DFT results

compound & space group & case & theory & remark & work function [eV] \\
\hline
In2GaP2Sb & I-4m2 & (100) surface, 6.3 Å film & DFT-LDA & doubtful & 4.8 \\
intermetallic Y₂MnCo₃ & R3̄m, rhombohedral & (202̄5) surface plane & r²SCAN & - & 3.1 \\
zirconium molybdenum nitride (ZrMoN₂) & Pnma, orthorhombic & (1 1 1) surface plane & r²SCAN & - & 3.6 \\
Y8CuAl3 & P63mc & (10-11) surface, ending in Cu over Y3Al & r²SCAN & - & 3.4 \\
Co4Al3Ge & Pmmm & (011) surface, ending in half a plane of CoAl over CoAl and CoGe & r²SCAN & - & 4.2 \\
TaGeTe₄ & - & substitutional Si impurity at the Ge site (Si_{Ge}) in a sheet, 1 out of 6 & GGA-PBEsol & - & 4.5 \\
intermetallic Zr₈Tc & R3̄, rhombohedral & (101̄1) surface plane & r²SCAN & - & 3.4 \\
mercury aluminum sulfide (HgAl₂S₃) & P3̄m1, trigonal & (0001) surface plane, alternative slab cut & r²SCAN & - & 4.2 \\
BiSc6Se3 & P21/m & (10-3) surface & r²SCAN & - & 3.2 \\
intermetallic CoIr & I4₁/amd, tetragonal & (0 0 1) surface plane, outermost layer CoIr, subsurface CoIr & r²SCAN & - & 5.1 \\
trichromium dicarbide (Cr₃C₂) & Pnma, orthorhombic & (0 0 1) surface plane, outermost layer C, subsurface Cr and Cr & r²SCAN & - & 4.1 \\
intermetallic Mg₈Ir₂Au & C2/m, monoclinic & (0 1 0) surface plane, outermost layer Mg₈Ir₂Au, subsurface Mg₈Ir₂Au & r²SCAN & - & 3.9 \\
Li₂Tc₂N₃H & P6₃/mmc, hexagonal & (0001) surface plane & r²SCAN & - & 5.1 \\
calcium iron oxide (Ca₂Fe₉O₁₃) & C2/m, monoclinic & (0 0 1) surface plane, outermost layer half a layer of CaO, subsurface O & r²SCAN & - & 3.0 \\
La5Sb3Br & P63/mcm & (10-11) surface, ending in La over Sb & r2SCAN+rVV10 & - & 2.9 \\
intermetallic FeGa₅ & I4/mcm, tetragonal & (0 0 1) surface plane, outermost layer half a layer of Ga, subsurface 2 Ga & r²SCAN & - & 4.4 \\